{"formula": "Rb2SrBeH6", "sg": "Fm-3m", "xc": "r2SCAN", "net magnetic moment [μB/formula unit]": 0.00}
{"formula": "Ca2Ag3USe6", "sg": "C2/m", "xc": "r²SCAN+rVV10", "magnetic moment [μB per formula unit]": 0.00}
{"formula": "orthorhombic CaNi4Zn", "sg": "Cmmm, orthorhombic", "xc": "r2SCAN", "total magnetic moment [μB per formula unit]": 0.00}
{"formula": "tetragonal Ti2Te", "sg": "P4/nmm, tetragonal", "xc": "r²SCAN+rVV10", "net moment [μB/formula unit]": 0.00}